Compound & Symmetry & Theory & Result \\
\hline
SrGa4O7 & C2/c, monoclinic & DFT-r2SCAN & rms displacement of O along the a axis at 298 K 0.109 angstrom; rms displacement u_rms of O along [010] at T = 298 K 0.098 angstrom; rms displacement of O along c at 298 K 0.096 angstrom \\
rhombohedral Cr2Se3 & R-3 & DFT-r2SCAN & R(450 nm) 37 %; R(550 nm) 38 %; R(633 nm) 34 %; R(650 nm) 34 % \\